When PbMg4Te2SSe2 (Cm) is calculated with PET-OMAD-S (machine-learned potential), the unit-cell volume is 468.4 Å³, the number of atoms in the cell is 20 and the volume per atom is 23.42 Å³.